First-principles data

Crystal & Symmetry & Case & experiment & Theory & Remark & Result \\
\hline
Sr2Mg(BO3)2 & C2/m & ion: H, by: interstitial & - & the learned potential PET-MAD (on structures that it relaxed and DFT didn't) & - & ML-potential diffusion barrier for interstitial H 0.36 eV \\
URuB4 & Cmmm & species: ice, start: crystal & - & DFT-PBE & - & exothermicity of the reaction with ice 0.78 eV per molecule; first-step gravimetric water uptake from ice, relative to the starting solid 8.5 % \\
YAgTe2 & P3m1 & temperature: 600, bands: hse06, doping: 20 & - & r²SCAN's bands fitted to HSE06's (with spin-orbit coupling) & - & HSE06+SOC band gap of the bands used (negative for band overlap) 1.43 eV \\
(H3O)2NaAl3F12 & P63/mmc & - & - & r²SCAN+rVV10 & - & density ρ 2.49 g/cm^3; ΔE vs. competing phases 9 meV/atom; cohesive energy (E_coh) 4.55 eV per atom \\
Ba5Si3 (112) & I4/mcm & - & - & DFT-PBE & - & electron work function 1.9 eV \\
CsLi3Zn2Se4 & P-3m1 & - & - & DFT (r2SCAN) & - & density ρ 4.42 g/cm^3; ΔE vs. competing phases 61 meV/atom; cohesive energy (E_coh) 3.02 eV per atom \\
CaNiSn & P21/c & - & - & DFT (r2SCAN) & - & density ρ 5.37 g/cm^3; ΔE vs. competing phases 18 meV/atom; cohesive energy (E_coh) 3.82 eV per atom; density of states at the Fermi level 0.32 per eV per atom \\
EuGe2-type BaSi2 & - & - & - & PBEsol with the coupling to phonons & - & electronic heat capacity coefficient γel 3.38 mJ/(mol K²) \\
rutile ZnF2 & - & - & a = 4.7, c = 3.13 Å (rutile) & DFT-PBEsol & doubtful & a 4.721 Å; average nearest-neighbor distance 2.028 Å \\
SrMg2Bi2 & P-3m1 & - & - & hybrid DFT (HSE06) & - & computed minimum direct band gap 1.117 eV \\
Rh2UO6 & P42/mnm & - & - & DFT (r2SCAN) & - & relative coherence contribution to the lattice thermal conductivity at room temperature (BTE, r2SCAN) 1 %; max-to-min anisotropy ratio of the phonon thermal conductivity at room temperature from r²SCAN BTE calculations 1.12; r2SCAN BTE 4ph share of heat-carrying phonon scattering at room temperature 3 % \\
γ-GaSe & R3m & - & GaSe (phase not stated): formation enthalpy -35 kcal/mol (298 K, combustion calorimetry) & HSE06+D3 & - & ΔEf -0.7 eV per atom \\
PbSbO2I & Cmcm & - & - & r²SCAN+rVV10 & - & density ρ 7.49 g/cm^3; ΔE vs. competing phases -43 meV/atom; cohesive energy (E_coh) 3.87 eV per atom \\
ZrGa3 & Pm-3m & - & - & DFT-PBEsol & - & resistivity of a square wire of width 8 nm at room temperature 21.9 uOhm cm \\
Na2Pd2In3 & P-3m1 & spin-unpolarized & - & r²SCAN+rVV10 & - & ΔEf -0.3 eV per atom \\
Cs2PoBr6 & Fm-3m & - & - & hybrid DFT (HSE06) & - & computed minimum vertical gap between the valence and conduction bands 3.44 eV \\
Nd2MgSiO6 & P21/c & - & - & DFT-PBE & - & density ρ 6.53 g/cm^3; ΔE vs. competing phases 69 meV/atom \\
W4FeNiB4 & P4/mnc & - & - & DFT (r2SCAN) & - & density ρ 14.25 g/cm^3; cohesive energy (E_coh) 6.96 eV per atom; density of states at the Fermi level 0.385 per eV per atom \\
PbBr2 & - & free-standing 2D crystal, bilayer, one layer rotated by 180°, Br directly above Pb & - & rev-vdW-DF2 & - & computed minimum direct band gap 2.700 eV \\
C15 ZrMo2 & - & under 5 GPa & - & WC+SOC & - & D(E) averaged from about 0.2 eV below to about 0.2 eV above EF 0.540 states/eV per atom \\
NbOF3 & Imm2 & - & - & r²SCAN+rVV10 & - & density ρ 4.30 g/cm^3; ΔE vs. competing phases 71 meV/atom; cohesive energy (E_coh) 5.67 eV per atom \\
CuGaGe2N4 & I-4 & - & - & r²SCANh & - & ΔEf -0.2 eV per atom \\
ordered Ga0.25Al0.75N & P-4m2 & +3% [001] uniaxial strain & - & PET-OMAD-S (machine-learned potential) & without LO-TO splitting & highest optical phonon frequency at Γ 804 cm^-1 \\
CrNb2CN2 (010) & Imm2 & film thickness 4.3 Å & - & DFT (LDA) & - & net magnetization 0.4 Bohr magnetons per atom \\